First-principles data

r²SCAN+U with the gap of HSE06, with independent particles predicts that K2CrO3 [C2/c] has a k (film, λ = 248 nm) of 0.11 and a n (film, λ = 248 nm) of 2.06.